Simulation summary

We ran r2SCAN+D4 on sudovikovite (platinum diselenide) and found that its conventional cell volume (Z = 1) is 64.68 Å³.